Computed values

Formula	Symmetry	Theory	L* value	CIELAB a*	b* coordinate in CIELAB colour space	C* (CIELAB color)
YZn2Ge2 (yttrium zinc germanide)	Cmcm, #63	r²SCAN	80	-1	2	2
PtSi (platinum silicide)	P4/nmm, #129	r²SCAN	73	1	3	3